{"formula": "orthorhombic AgPd₂Sr₃", "sg": "Pnma", "xc": "r2SCAN", "field gradient Vzz (Ag) [×10²¹ V/m²]": 10.9, "field gradient's asymmetry (Ag)": 0.22}
{"formula": "hexagonal Ga₃InTe₄", "sg": "P6₃mc", "xc": "r2SCAN+rVV10", "field gradient Vzz (In) [×10²¹ V/m²]": -13.7, "field gradient's asymmetry (In)": 0.00, "quadrupole coupling size (In) [MHz]": 255, "highest NQR line (In) [MHz]": 42.5}
{"formula": "tetragonal CaSr₉Si₆", "sg": "I4/m", "xc": "r2SCAN", "field gradient Vzz (Ca) [×10²¹ V/m²]": 4.66, "field gradient's asymmetry (Ca)": 0.00, "quadrupole coupling size (Ca) [MHz]": 4.60, "highest NQR line (Ca) [MHz]": 0.986}
{"formula": "monoclinic AgCaBaF₇", "sg": "P2₁/c", "xc": "r2SCAN", "field gradient Vzz (Ag) [×10²¹ V/m²]": -3.41, "field gradient's asymmetry (Ag)": 0.13, "field gradient Vzz (Ba) [×10²¹ V/m²]": 5.75, "field gradient's asymmetry (Ba)": 0.57, "quadrupole coupling size (Ba) [MHz]": 32.8, "highest NQR line (Ba) [MHz]": 17.3}
{"formula": "monoclinic Zr₃Sc₂Si₄", "sg": "P2₁/c", "xc": "r2SCAN", "field gradient Vzz (Sc) [×10²¹ V/m²]": 1.61, "field gradient's asymmetry (Sc)": 0.93, "quadrupole coupling size (Sc) [MHz]": 8.59, "highest NQR line (Sc) [MHz]": 1.67}
{"formula": "HfNiAl3", "sg": "Pnma", "xc": "r2SCAN", "field gradient Vzz (Hf) [×10²¹ V/m²]": 10.9, "field gradient's asymmetry (Hf)": 0.07, "quadrupole coupling size (Hf) [MHz]": 889, "highest NQR line (Hf) [MHz]": 190, "field gradient Vzz (Ni) [×10²¹ V/m²]": 2.87, "field gradient's asymmetry (Ni)": 0.31}
{"formula": "triclinic C₁₈H₁₆CdN₁₄O₂", "sg": "P1̄", "xc": "r2SCAN+rVV10", "field gradient Vzz (Cd) [×10²¹ V/m²]": 6.22, "field gradient's asymmetry (Cd)": 0.41, "field gradient Vzz (O) [×10²¹ V/m²]": -12.5, "field gradient's asymmetry (O)": 0.76, "quadrupole coupling size (O) [MHz]": 7.76, "highest NQR line (O) [MHz]": 2.13}
{"formula": "AgPbInCl6", "sg": "P-31c", "xc": "r2SCAN+rVV10", "field gradient Vzz (Ag) [×10²¹ V/m²]": 1.29, "field gradient's asymmetry (Ag)": 0.00, "field gradient Vzz (Pb) [×10²¹ V/m²]": 1.70, "field gradient's asymmetry (Pb)": 0.00, "field gradient Vzz (In) [×10²¹ V/m²]": 0.043, "field gradient's asymmetry (In)": 0.00}